Computed values

Compound  Space group  Theory  Result
Cu4SBr3  Pmn21  r²SCAN  field gradient Vzz (S) -0.73 ×10²¹ V/m²; field gradient's asymmetry (S) 0.01; quadrupole coupling size (S) 1.23 MHz; highest NQR line (S) 0.615 MHz
tetragonal MgPd₅Ga₂  I4/mmm  r²SCAN  field gradient Vzz (Mg) -1.03 ×10²¹ V/m²; field gradient's asymmetry (Mg) 0.00; quadrupole coupling size (Mg) 4.95 MHz; highest NQR line (Mg) 1.48 MHz; field gradient Vzz (Ga) -0.14 ×10²¹ V/m²; field gradient's asymmetry (Ga) 0.28
In2SnSiP4  Fmm2  r²SCAN  field gradient Vzz (Si) 0.81 ×10²¹ V/m²; field gradient's asymmetry (Si) 0.97
monoclinic CaYAuTe₃  P2₁/m  r2SCAN+rVV10  field gradient Vzz (Ca) -1.21 ×10²¹ V/m²; field gradient's asymmetry (Ca) 0.63; quadrupole coupling size (Ca) 1.19 MHz; highest NQR line (Ca) 0.245 MHz; field gradient Vzz (Y) 1.51 ×10²¹ V/m²; field gradient's asymmetry (Y) 0.90